Calculated properties

crystal & symmetry & theory & states at the Fermi level [per eV per atom] \\
\hline
Nb9Ta2 & C2/m & DFT-r2SCAN & 1.39 \\
Nb3V3Rh2 & R32 & DFT-r2SCAN & 0.57 \\